First-principles data

## BaO<sub>6</sub>PtW [No. 149]
r²SCAN results
E<sub>f</sub>: -2.02 eV per atom

## Cu2Al2S3Te [C2]
LDA results
E<sub>f</sub>: -0.77 eV per atom

## BaTe<sub>3</sub> [No. 113]
r2SCAN+rVV10 results
E<sub>f</sub>: -1.08 eV per atom

## OSbSe [No. 139]
LAK results
E<sub>f</sub>: -0.68 eV per atom